DFT results

Compound	Space group	Functional	Formation energy relative to the convex hull [meV per atom]	Crystal binding energy relative to isolated atoms [eV atom⁻¹]	Total density of states (TDOS) at EF [per eV per atom]	Bare electronic specific heat coefficient γ [mJ/(mol K²)]	Crystallographic density Dx [g/cc]	Energy of formation including the spin-orbit interaction [eV atom⁻¹]
TiPt₃Cu₂	Cmmm, #65	r²SCAN	16	5.54	0.38	5.40	15.06	-0.600
Ta₄ZnGeC₂	P6̄m2, #187	r²SCAN	69	7.02	0.40	7.52	12.95	-0.470